DFT results

r2SCAN+rVV10 predicts that 1T-tantalum(IV) sulfide (space group P-3m1) has an exfoliation energy of 23.2 meV/Å² and an exfoliation energy without the dispersion term of 4.5 meV/Å².